Mg3N2 (P-3m1)
functional: HSE06
magnetic moment: 0.00 μB/formula unit

monoclinic RbTlCuBr4 (P21)
functional: r²SCAN+U+rVV10
magnetic moment: 0.00 μB/formula unit

tetragonal La2MgPd2 (P4/mbm)
functional: r²SCAN+rVV10
magnetic moment: 0.00 μB/formula unit

rhombohedral Sc2MnAl3 (R-3m)
functional: r2SCAN
remark: the magnetic order is undecided
magnetic moment: 0.00 μB/formula unit